According to DFT (PBE), zinc-blende SiC has a cell volume of 83.99 Å³ and a number of formula units Z of 4. According to MACE-MPA-0+D3(BJ) (machine-learned potential), tetradymite-type Bi2Te2Se (R-3m) has a cell volume (hexagonal axes, 15 atoms) of 481.1 Å³. At the r2SCAN meta-GGA level, hexagonal Zr<sub>5</sub>CuGe<sub>3</sub> (P6<sub>3</sub>/mcm, hexagonal) shows a cell volume of 335.9 Å³ and a number of formula units Z of 2. According to r2SCAN meta-GGA, orthorhombic Lu<sub>2</sub>Fe<sub>3</sub>Si<sub>4</sub> (Cmcm, orthorhombic) has a cell volume of 555.5 Å³ and a number of atoms in the cell of 36. At the r2SCAN meta-GGA level, trigonal CsKAsF<sub>6</sub> (P3m1, trigonal) shows a cell volume (9 atoms) of 156.4 Å³. According to r2SCAN meta-GGA, GaTaO2 (Pmma) has a cell volume of 1071 Å³ and a number of atoms in the cell of 72. At the DFT (PBE) level, rhombohedral Mg<sub>2</sub>SiGeO<sub>6</sub> (R3, rhombohedral) shows a cell volume (hexagonal axes, 30 atoms) of 287.0 Å³. According to r2SCAN+D3(BJ)-ATM, hexagonal MgPd<sub>2</sub>Ga (P6<sub>3</sub>/mmc, hexagonal) has a cell volume (8 atoms) of 130.8 Å³ and a volume per atom of 16.35 Å³. According to MACE-MPA-0 (machine-learned potential), A15 Ta<sub>3</sub>Sb has a cell volume (Z = 2) of 148.1 Å³. At the DFT (PBE) level, monoclinic ordered Si<sub>0.375</sub>Ge<sub>0.625</sub> (Pm, monoclinic) shows a cell volume of 360.9 Å³, a number of atoms in the cell of 16 and a volume per atom of 22.55 Å³. According to SCAN, spinel HgCr<sub>2</sub>Se<sub>4</sub> has a cell volume of 1255 Å³ and a number of formula units Z of 8. According to r2SCAN+U, AcFe2RhO6(O2) (P2/m) has a cell volume (12 atoms) of 159.8 Å³. At the DFT (PBEsol) level, trigonal HgAs<sub>2</sub> (P-3m1, trigonal) shows a cell volume of 67.06 Å³ and a number of atoms in the cell of 3. According to r2SCAN meta-GGA, Rh<sub>3</sub>In<sub>2</sub>S<sub>2</sub> shandite has a cell volume (hexagonal axes, Z = 3) of 373.8 Å³. At the HSEsol level, Mg2SSe (Pmn21) shows a cell volume of 191.6 Å³ and a number of formula units Z of 2. According to EAM (force field), cubic PtAg<sub>3</sub> (Pm-3m, cubic) has a cell volume (4 atoms) of 63.72 Å³.